r2SCAN run on Zr₄ON (I4₁md) finished: nearest-neighbour bond length d(Zr–N) = 2.24 Å, nearest-neighbour bond length d(Zr–O) = 2.24 Å
r2SCAN run on Fe2HfGe (Fm-3m) finished: nearest-neighbour bond length d(Fe–Ge) = 2.57 Å, nearest-neighbour bond length d(Fe–Hf) = 2.57 Å
r2SCAN+rVV10 run on InLi₂Br₃ (P4̄m2) finished: nearest-neighbour bond length d(Li–Br) = 2.49 Å, nearest-neighbour bond length d(In–Br) = 3.43 Å
r2SCAN run on MgY₃C (Pm3̄m) finished: nearest-neighbour bond length d(Y–C) = 2.49 Å, nearest-neighbour bond length d(Y–Mg) = 3.53 Å
r2SCAN run on V₂ZrP (Cmcm) finished: nearest-neighbour bond length d(V–P) = 2.39 Å, nearest-neighbour bond length d(Zr–P) = 2.68 Å
r2SCAN run on Sn₆Nb₆Zr (P6/mmm) finished: minimum Nb–Nb interatomic distance = 2.87 Å, nearest-neighbour bond length d(Nb–Sn) = 2.90 Å, nearest-neighbour bond length d(Zr–Sn) = 3.05 Å
r2SCAN run on Al₃AgTa₂ (P6₃/mmc) finished: minimum Al–Al interatomic distance = 2.50 Å, nearest-neighbour bond length d(Ag–Al) = 2.56 Å, minimum Ta–Ta interatomic distance = 2.92 Å
r2SCAN+rVV10 run on C₁₀H₁₇BN₄O₅ (P2₁) finished: nearest-neighbour bond length d(H–O) = 0.98 Å, nearest-neighbour bond length d(H–N) = 1.02 Å, nearest-neighbour bond length d(C–H) = 1.08 Å, nearest-neighbour bond length d(C–N) = 1.16 Å, nearest-neighbour bond length d(H–B) = 1.20 Å, nearest-neighbour bond length d(C–O) = 1.23 Å
r2SCAN run on Pu₂O₂S (plutonium(III) oxysulfide) (P6₃/mmc) finished: nearest-neighbour bond length d(Pu–O) = 2.33 Å, nearest-neighbour bond length d(Pu–S) = 2.96 Å
r2SCAN run on ZrPd5Pt6 (Immm) finished: minimum Pd–Pd interatomic distance = 2.77 Å, minimum Pt–Pt interatomic distance = 2.78 Å, nearest-neighbour bond length d(Zr–Pd) = 2.78 Å
r2SCAN run on RbSbB₂O₆ (Pmn2₁) finished: nearest-neighbour bond length d(B–O) = 1.35 Å, nearest-neighbour bond length d(Sb–O) = 1.92 Å, nearest-neighbour bond length d(Rb–O) = 2.89 Å
r2SCAN run on Be₁₂W (I4/mmm) finished: minimum Be–Be interatomic distance = 2.10 Å, nearest-neighbour bond length d(W–Be) = 2.52 Å